Calculated properties

TaW (space group P4/nmm), (4,4) superlattice by SevenNet-0 (machine-learned potential) → atomic volume 17.2 Å³ per atom